First-principles data

Na3PdIn2O6 (C2/m) / r2SCAN / energy separation to the next valence band of the same spin: 1.12 eV